Calculated properties

G0W0 from r2SCAN (with r2SCAN's spin-orbit coupling added) predicts that Ba2YBiO6 (No. 148) has a computed least direct gap by G0W0 with spin-orbit coupling of 4.32 eV and a computed excess of the least direct gap over the band gap by G0W0 with spin-orbit coupling of 0.00 eV.
G0W0 from r2SCAN (with r2SCAN's spin-orbit coupling added) predicts that BiGa(PO4)2 (C2) has a computed least direct gap by G0W0 with spin-orbit coupling of 6.77 eV and a computed excess of the least direct gap over the band gap by G0W0 with spin-orbit coupling of 0.02 eV.
G0W0 from r2SCAN (with r2SCAN's spin-orbit coupling added) predicts that Ba3P2Se8 (P-3m1) has a computed least direct gap by G0W0 with spin-orbit coupling of 2.08 eV.
G0W0 from r2SCAN (with r2SCAN's spin-orbit coupling added) predicts that TlReO4 (I41/a) has a computed least direct gap by G0W0 with spin-orbit coupling of 5.04 eV and a computed excess of the least direct gap over the band gap by G0W0 with spin-orbit coupling of 0.06 eV.